At the HSE06 level, AuLa4Te3 in Cmmm shows a phonon MFP at 50% of cumulative κL at room temperature from the HSE06 Boltzmann transport equation of 29.3 nm and a four-phonon scattering fraction for heat-carrying phonons at room temperature (BTE, HSE06) of 14.3 %.